Computed values

brookite TiO2 [Pbca], O migration by the vacancy mechanism, charge: -2, path: the easiest by r2SCAN on a learned potential's paths -> migration energy barrier 1.26 eV
wurtzite AlN, diffusion of interstitial hydrogen, charge state +1 by HSE06 -> ΔEm for migration in the (0 0 1) plane 0.94 eV
bixbyite In₂O₃, migration of the La_In–V_In pair, charge state -3 by r²SCAN -> Em (3D) 2.43 eV, maximum saddle-point energy of jumps in which the solute moves 1.65 eV
monoclinic AgBiO₈W₂ [No. 12], diffusion of interstitial silver, ion charge: 1, path: the easiest by r2SCAN on a learned potential's paths -> migration energy barrier 1.78 eV
InP, Li migration by the interstitial mechanism, zinc-blende, charge +1 by RPA+ on HSE06's orbitals -> Em (3D) 0.62 eV
bulk 2H-Se₂W, diffusion of interstitial tantalum, charge state 0, unpaired electrons: 5 by r²SCAN (remark: If the spin changes on the way, to 1 unpaired electrons, the barrier in r2SCAN could be as low as 1.43 eV; If the spin changes on the way, to 3 unpaired electrons, the barrier in r2SCAN in the smaller cell could be as low as 1.36 eV) -> ΔEm for migration in the (0 0 1) plane 1.90 eV, upper limit of the migration energy for three-dimensional diffusion 3.15 eV
rutile GeO₂, diffusion of interstitial silicon, charge state +2 by HSE06 (remark: At the lowest form or the saddle a carrier is only weakly bound, and spreads over much of the supercell) -> barrier to migration in the [0 0 1] direction 1.85 eV
Hf7ZrO16 [I-4m2], O migration by the vacancy mechanism, charge: -2, path: the easiest by r2SCAN on a learned potential's paths -> migration energy barrier 0.35 eV
zinc blende AlAs, diffusion of interstitial antimony, charge state -1 by r²SCAN (remark: In r2SCAN a form with the displaced host atom further from the guest, or the host further rearranged, lies up to 0.6 eV below the lowest compact form) -> Em (3D) 0.70 eV
rock salt MgO, migration of the Cd_Mg–V_Mg pair, charge state -2 by RPA+ on r2SCAN's orbitals (remark: this method missed its lab check) -> Em (3D) 2.07 eV
zinc blende BN, migration of the Ti_B–V_B pair, charge state -2 by r²SCAN -> Em (3D) 4.95 eV
zinc blende GaP, diffusion of interstitial tantalum, charge state +2, unpaired electrons: 3 by HSE06 (remark: If the spin changes on the way, to 1 unpaired electrons, the barrier in r2SCAN could be as low as 1.89 eV; If the spin changes on the way, to 1 unpaired electrons, the barrier in HSE06 could be as low as 2.06 eV) -> Em (3D) 2.25 eV